Simulation summary

tetragonal Hf3Pt2Au (No. 123) was studied in HSE, where its volume of the conventional unit cell (Z = 1) equals 112.5 Å³.